First-principles data

formula	symmetry	system	theory	remark	result	experimental value
In4Se3S	P3m1	-	PBE+D3(BJ)	-	lowest optical phonon at the zone centre (negative if imaginary) 17.80 cm⁻¹	-
RuIr	P4/mmm	cell parameters taken from NbIr	GGA-PBE	-	lowest optical phonon at the zone centre (negative if imaginary) 78.80 cm⁻¹	-
TaCuNiAl	P4mm	-	SevenNet-0 (machine-learned potential)	doubtful: it relaxed to a cell whose proportions differ from the given one's by over 8%	lowest optical phonon at the zone centre (negative if imaginary) 117.1 cm⁻¹	-
MgZnW2O8	P2	+2% biaxial strain in the (001) plane	GGA-PBE	-	lowest optical phonon at the zone centre (negative if imaginary) 76.68 cm⁻¹; mean electronic relative permittivity 4.711; long-wavelength refractive index (mean over directions) 2.170	-
HfIr3	Pm-3m	-	r²SCAN	-	lowest optical phonon at the zone centre (negative if imaginary) 132.0 cm⁻¹; electron-phonon coupling constant λ 0.352; electrons' mean free path at 300 K 9.930 nm	-
W2AgPt	Pmm2	-	GGA-PBEsol	-	lowest optical phonon at the zone centre (negative if imaginary) 65.02 cm⁻¹; electron-phonon coupling constant λ 0.341; electrons' mean free path at 300 K 7.232 nm	-
In2YAlN4	Pm	-	PET-OMAD-S (machine-learned potential)	-	lowest optical phonon at the zone centre (negative if imaginary) 83.97 cm⁻¹	-
A15 V3Au	Pm-3n	-	GGA-PBEsol	-	lowest optical phonon at the zone centre (negative if imaginary) 86.31 cm⁻¹	-
chalcopyrite MgSnP2	-	-	MACE-MPA-0 (machine-learned potential)	-	lowest optical phonon at the zone centre (negative if imaginary) 82.70 cm⁻¹	-
TiTaNb2	P4mm	-	PET-OMat-S (machine-learned potential)	-	lowest optical phonon at the zone centre (negative if imaginary) 83.18 cm⁻¹	-
TiNi2Zr	Fm-3m	-	r²SCAN	-	lowest optical phonon at the zone centre (negative if imaginary) -35.88 cm⁻¹	-
Ir2RhPt	I4/mmm	-	r²SCAN	-	lowest optical phonon at the zone centre (negative if imaginary) 130.0 cm⁻¹	-
wurtzite CdSe	-	under an applied pressure of 0.5 GPa	GGA-PBEsol	-	lowest optical phonon at the zone centre (negative if imaginary) 28.12 cm⁻¹; mean lattice thermal conductivity at 300 K 7.050 W/(m K); lattice thermal conductivity across the c axis at 300 K 6.729 W/(m K); lattice thermal conductivity along the c axis at 300 K 7.693 W/(m K); mean lattice thermal conductivity at 300 K with a single isotope of each element 7.256 W/(m K)	CdSe (hexagonal, point group 6mm, P63mc) at ambient pressure: thermal conductivity = 6.2 W/(m K) (single crystal, in the basal plane, 293 K), thermal conductivity = 6.9 W/(m K) (single crystal, along c, 293 K); CdSe (wurtzite, P63mc) at ambient pressure: thermal conductivity = 0.09 W/(cm K), or 9 W/(m K) (300 K)
GeS	R3m	-	optB88-vdW	-	lowest optical phonon at the zone centre (negative if imaginary) 129.0 cm⁻¹	-
PdS	P63/mmc	on the lattice of NiS	GGA-PBEsol	-	lowest optical phonon at the zone centre (negative if imaginary) 128.3 cm⁻¹	-
LaYO3	P3m1	under an applied pressure of 1.5 GPa	GGA-PBEsol	-	lowest optical phonon at the zone centre (negative if imaginary) 122.0 cm⁻¹; mean lattice thermal conductivity at 300 K 5.655 W/(m K); lattice thermal conductivity across the c axis at 300 K 5.584 W/(m K); lattice thermal conductivity along the c axis at 300 K 5.797 W/(m K); mean lattice thermal conductivity at 300 K with a single isotope of each element 5.656 W/(m K)	-
delafossite ScCuO2	R-3m	(10-10) plane strained biaxially by +2%	GGA-PBEsol	-	lowest optical phonon at the zone centre (negative if imaginary) 134.5 cm⁻¹; lattice thermal conductivity across the c axis at 300 K 15.43 W/(m K)	-
MoAg	Pmma	-	PW91	-	lowest optical phonon at the zone centre (negative if imaginary) -121.7 cm⁻¹	-
Ba2TiSnO6	Fm-3m	(001) plane strained biaxially by -1.2%	PET-OMat-S (machine-learned potential)	-	lowest optical phonon at the zone centre (negative if imaginary) 118.8 cm⁻¹	-
zinc-blende BP	-	(111) plane strained biaxially by -1.5%	GGA-PBEsol	-	lowest optical phonon at the zone centre (negative if imaginary) 822.5 cm⁻¹; mean lattice thermal conductivity at 300 K 586.9 W/(m K); lattice thermal conductivity across the c axis at 300 K 593.6 W/(m K); lattice thermal conductivity along the c axis at 300 K 573.4 W/(m K); mean lattice thermal conductivity at 300 K with a single isotope of each element 668.0 W/(m K)	unstrained BP (F-43m): thermal conductivity = 540 W/(m K)
TiNb2Al	P4/mmm	-	PET-OMAD-S (machine-learned potential)	-	lowest optical phonon at the zone centre (negative if imaginary) 139.1 cm⁻¹	-
GaAl2P3	I-4m2	-	GGA-PBEsol	-	lowest optical phonon at the zone centre (negative if imaginary) 107.1 cm⁻¹; mean lattice thermal conductivity at 300 K 39.33 W/(m K); lattice thermal conductivity across the c axis at 300 K 43.85 W/(m K); mean lattice thermal conductivity at 300 K with a single isotope of each element 40.13 W/(m K)	-
HgCl	I4_1/amd	-	GGA-PBEsol	-	lowest optical phonon at the zone centre (negative if imaginary) -223.2 cm⁻¹	-
cubic Rb3Sb	-	-	GGA-PBEsol	-	lowest optical phonon at the zone centre (negative if imaginary) 44.37 cm⁻¹; birefringence (extraordinary less ordinary index) 0.000	-
hcp Re	P6_3/mmc	+3% biaxial strain in (11-20), no Poisson relaxation	EAM (force field)	-	lowest optical phonon at the zone centre (negative if imaginary) 121.4 cm⁻¹	-
TiTaW2	P4mm	-	r²SCAN	-	lowest optical phonon at the zone centre (negative if imaginary) 108.2 cm⁻¹	-
L10 TiAl	-	+3% biaxial strain in (001), no Poisson relaxation	GGA-PBEsol	-	lowest optical phonon at the zone centre (negative if imaginary) 255.1 cm⁻¹; resistivity from phonons at 300 K (in the basal plane) 19.41 μΩ cm; resistivity from phonons at 300 K (along c) 32.75 μΩ cm; electron-phonon coupling constant λ 0.441; electrons' mean free path at 300 K 4.642 nm	unstrained TiAl (phase not stated): resistivity = 48.5 μΩ cm (fused sample)
Hf3Zr2CN4	R3m	-	PET-OMat-S (machine-learned potential)	-	lowest optical phonon at the zone centre (negative if imaginary) 77.72 cm⁻¹	-
kotulskite (PdTe)	P63/mmc	at 1 GPa	rev-vdW-DF2	-	lowest optical phonon at the zone centre (negative if imaginary) 81.55 cm⁻¹	-
W2IrCu	Pmm2	-	PET-OMat-S (machine-learned potential)	-	lowest optical phonon at the zone centre (negative if imaginary) 81.24 cm⁻¹	-
RhNiAl2	P4/mmm	-	MACE-MPA-0 (machine-learned potential)	-	lowest optical phonon at the zone centre (negative if imaginary) 130.0 cm⁻¹	-
MgCd2SSe2	Imm2	-	PET-OMat-S (machine-learned potential)	-	lowest optical phonon at the zone centre (negative if imaginary) 44.05 cm⁻¹	-